First-principles data

Task: estimate the PET-OMAD-S+D3(BJ) (machine-learned potential) result for Cd2 In1 Li1 Se4 in #121.
Answer: unit-cell volume (Z = 2) 414.8 Å³

Q: What does N12 give for Bi1 In2 Lu1 Te4 in #10?
A: The unit-cell volume is 263.7 Å³ and the number of atoms in the cell is 8.

Q: What does AM05 give for Au1 Ca1 Mg1 Si2 in #119?
A: The unit-cell volume is 189.9 Å³ and the number of formula units Z is 2.

Q: What does PBE+U give for Cr2 O6 Se1 in #136?
A: The unit-cell volume (18 atoms) is 182.9 Å³.

Q: What does GGA-PBEsol give for K1 Mg1 Na2 P4 Rb1 Zn3 in #8?
A: The unit-cell volume is 528.1 Å³, the number of formula units Z is 2 and the volume per atom is 22.01 Å³.

Q: What does r2SCAN+rVV10 give for Bi1 Na1 Se1 Te1 in #216?
A: The unit-cell volume is 1857 Å³ and the number of atoms in the cell is 64.

Task: estimate the GGA-PBEsol result for Cu2GaAlS4 in I-4.
Answer: unit-cell volume 290.8 Å³ and number of formula units Z 2

Task: estimate the r2SCAN+U result for Cr1 La2 O6 Y1 in #14.
Answer: unit-cell volume (Z = 2) 270.6 Å³ and volume per atom 13.53 Å³

Q: What does LAK give for Si4 Ta3 Zr1 in #6?
A: The unit-cell volume is 128.2 Å³ and the number of formula units Z is 1.

Q: What does vdW-DF give for CuAu-ordered InGaSb2 in P-4m2?
A: The unit-cell volume is 142.5 Å³ and the number of formula units Z is 1.

Q: What does MACE-MPA-0 (machine-learned potential) give for Ba2CaHf3O9 in Cmmm?
A: The unit-cell volume (Z = 2) is 435.1 Å³.

Q: What does r²SCAN give for Ag1 S1 Sc3 in #62?
A: The unit-cell volume (20 atoms) is 410.8 Å³.

Q: What does MS0 give for F6 Li1 Na1 Sn2 in #146?
A: The unit-cell volume (hexagonal axes) is 458.8 Å³, the number of formula units Z is 3 and the volume per atom is 15.29 Å³.

Task: estimate the r²SCAN result for Ag2 Mn1 Pd3 in #65.
Answer: unit-cell volume 375.6 Å³ and number of atoms in the cell 24

Task: estimate the GGA-PBEsol result for Cu2WSe5 in C2/m.
Answer: unit-cell volume (32 atoms) 753.3 Å³

Task: estimate the r2SCAN+SOC result for N2 Rb1 V1 in #227.
Answer: unit-cell volume 562.3 Å³, number of atoms in the cell 32 and volume per atom 17.57 Å³